Simulation summary

r2SCAN+U gives CaAc2CoO6 (P21/c, #14) a magnitude of m_s(Co) with SOC of 1.01 Bohr magnetons. r2SCAN predicts that Mo4Mn5CrNi2 (C2/m, #12) has an electronic density of states near the Fermi level (within about 0.4 eV) of 0.943 states/eV per atom, a polycrystalline shear modulus in the Voigt-Reuss-Hill approximation of 136.5 GPa, a VRH Young's modulus of 354.2 GPa, a Voigt-Reuss-Hill Poisson ratio ν_VRH of 0.298, a polycrystalline longitudinal sound velocity of 7.090 km s⁻¹ and an aggregate shear-wave velocity V_S of 3.806 km s⁻¹. r2SCAN+D3(BJ) gives a sheet of PbMnBr4 (P2/m, #10) (3-layer-thick film) an energy of cleavage of 0.20 J/m2. r2SCAN gives a (100)-oriented surface of Y4Sb3O12(AsO4) (C2, #5) an E_surf of 1.18 J/m2. r2SCAN+rVV10 gives CaAgBi (P-62m) a percentage of solar radiation absorbed by an opaque slab of 53 %, a VLT (10 nm film) of 18 %, a width of the hyperbolic frequency range of 0.00 eV and a mean interband ε″ (800–2500 nm) of 6.9. BEEF-vdW gives Sc3Ir3Rh3AlGa2 (Imm2, #44) a mean atomic volume of 15.3 Å3/atom. r2SCAN with spin–orbit coupling gives electrons in MgSeO3·2H2O (P21/c, #14) a maximum power factor divided by relaxation time at 300 K of 7.0 ×10¹⁰ W/(m K² s), a maximum power factor divided by relaxation time at 600 K of 15 ×10¹⁰ W/(m K² s) and a maximum power factor divided by relaxation time at 900 K of 18 ×10¹⁰ W/(m K² s). r2SCAN gives a random alloy of Mg2Ge0.943C0.057 (Fm-3m) an energy of mixing of 22.4 meV/atom, a regular-solution interaction parameter of 1.245 eV per shared site, a theoretical density of 3.09 g/cm3 and a deviation from Vegard's law, (V − V_Vegard)/V_Vegard of 0.5 %.